Simulation summary

We ran RPBE on the (100) surface of orthorhombic NiGe (Pnma) (10.6 Å film) and found that its work function is 4.29 eV.